DFT results

Calculations on YNiGaAl3 in Cmcm with DFT-r2SCAN yield an Y 4d PDOS at EF (states/eV/Y atom) of 0.49, a Ni 3d PDOS at EF (states/eV/Ni atom) of 0.28, a Ga 4s PDOS at EF (states/eV/Ga atom) of 0.066, a Ga 4p PDOS at EF (states/eV/Ga atom) of 0.24 and an Al 3p PDOS at EF (states/eV/Al atom) of 0.21.
With DFT-r2SCAN, we obtain for Ni2MnGa in I4/mmm an interband imaginary permittivity ε″ at 3 eV of 9.6 and an interband imaginary permittivity ε″ at 5 eV of 7.5.